Simulation summary

Compound; Space group; Case; Theory; Remark; Result
KTP-type potassium germanyl phosphate; -; vanadium incorporated on the Ge sublattice, Wyckoff site 4a, (x, y, z) = (0.13, 0.5, 0.56), atomic chemical potentials minimizing the defect formation energy; r2SCAN with HSE06 band edges; further charges may be stable; "defect formation energy ΔHD,q (q = +1, EF = EV) -2.27 eV; defect formation energy ΔHD,q (q = -1, EF = EV) 3.94 eV; defect formation energy ΔHD,q (q = -3, EF = EV) 15.91 eV"
SrH12O6Cl2; P321, No. 150; Te incorporated on the Cl sublattice, 1 out of 4; r2SCAN meta-GGA; -; "calculated widest band gap in the vicinity of the Fermi level 2.787 eV; calculated occupied-unoccupied gap 1.030 eV"
TiV2C2; R-3m; -; r2SCAN meta-GGA; -; B0 237 GPa
barium hexafluorotitanate; R-3m, No. 166; -; HSE06 hybrid DFT; -; "calculated min. direct gap 6.84 eV; calculated Eg (with SOC) 6.71 eV"
Ti6C2N; P42/mnm, No. 136; -; r2SCAN meta-GGA; -; electron-phonon resistivity at 300 K 28.0 μΩ·cm
Ca5Sb3; P63/mcm; (0001) surface, ending in half a plane of Ca over Ca3Sb3; r2SCAN+rVV10; -; surface energy γ 0.64 J m-2
Zr6ReZn5; Cmmm, No. 65; -; r2SCAN meta-GGA; -; "mass density 8.01 g cm⁻³; formation energy with respect to competing phases -1 meV atom⁻¹; cohesive energy per atom 4.42 eV per atom; total DOS at the Fermi energy 0.53 per eV per atom"
BaSb2; P21/m, No. 11; -; r2SCAN+rVV10; -; "wavelength of the dip in reflectivity 650 nm; reflectance at the dip 40 %"
IrAuZn2; Cmmm, No. 65; -; r2SCAN meta-GGA; -; "bare plasma frequency ωpl 6.32 eV; Fermi velocity vF (rms) 10.2 ×10⁵ m/s; product of resistivity and mean free path 12.7 ×10⁻¹⁶ Ω m²; plasma frequency along the direction where it is lowest 4.55 eV; plasma frequency along the direction where it is highest 7.64 eV; figure of merit ρλ along the optimal transport axis 8.60 ×10⁻¹⁶ Ω m²"
YInTe2; P3m1, No. 156; -; r2SCAN+rVV10; -; "average QTAIM charge of Y 1.83 e; average QTAIM charge of In 0.54 e; average QTAIM charge of Te -1.19 e"
V4Cr2N3; C2; on the lattice of Nb2V4N3; PET-OMat-S (machine-learned potential); without LO-TO splitting; top zone-centre optical mode 563 1/cm
HfTa2N; P4/nmm; -; r2SCAN meta-GGA; -; B0 225 GPa
Ag3Y6Al2In; Immm, No. 71; keeping the Mg3Y6Al2In lattice; r2SCAN meta-GGA; -; lowest zone-centre optic mode frequency (negative when imaginary) 29.74 1/cm
CuInSe2(110) grown on AlAs(110); -; -; r2SCAN+rVV10 with dielectric-dependent hybrid r2SCAN band edges; this method missed its lab check; Ec(CuInSe2) - Ec(AlAs) -1.14 eV
BiRhO3; Pnma, No. 62; missing Bi atom, in the growth limit that most favours this defect; r2SCAN with HSE06 band edges; further charges may be stable; defect formation enthalpy with the Fermi energy at midgap 2.23 eV
C2H6Br5SeTa; Cmc21, No. 36; +1.6% biaxial strain parallel to (100), zero out-of-plane strain; r2SCAN+rVV10; doubtful; CBM effective mass 3.89 m_0
CsNiScS3; P21/m, No. 11; -; r2SCAN+rVV10; -; "EFG tensor eigenvalue Vzz for Cs -10.1 ×10²¹ V/m²; electric field gradient asymmetry η at the cesium nucleus 0.57; modulus of the cesium nuclear quadrupole coupling e²Qq/h 0.839 MHz; highest zero-field quadrupole resonance frequency of the Cs nuclei 0.174 MHz; EFG tensor eigenvalue Vzz for Ni 2.35 ×10²¹ V/m²; electric field gradient asymmetry η at the nickel nucleus 0.72"
Na4RuH6; R-3c, No. 167; -; r2SCAN meta-GGA; -; "Na phonon band center 165 1/cm; Ru phonon band center 170 1/cm; H phonon band center 987 1/cm"
Pd3Pt2Ag3; Amm2, No. 38; -; DFT (PBEsol); -; "N(E) within ~0.4 eV of EF 0.819 states/eV per atom; ΔE_mix vs. Amm2 Pt5Ag3 and Amm2 Pd5Ag3 -16.46 meV atom⁻¹"
RbCuS; Pnma, No. 62; -; r2SCAN+rVV10; -; "average Bader volume per Rb atom 30.8 Å³; average Bader volume per Cu atom 24.7 Å³; average Bader volume per S atom 35.3 Å³"
Ti4GeBCP; P3m1, No. 156; superlattice period 1 + 1; r2SCAN meta-GGA; -; average volume per atom 13.5 Å³/atom
GdAuOSe; Cmme, No. 67; -; HSE06 hybrid DFT; -; "calculated min. direct gap 1.44 eV; calculated Eg (with SOC) 1.22 eV"
Ni3In2Bi; P-6m2, No. 187; -; HISS; -; lowest zone-centre optic mode frequency (negative when imaginary) 85.34 1/cm
Ba2SrAl2As4; C2/m, No. 12; -; r2SCAN+rVV10; -; "nearest-neighbour bond length d(Al–As) 2.40 Å; nearest-neighbour bond length d(Sr–As) 3.08 Å; nearest-neighbour bond length d(Ba–As) 3.29 Å"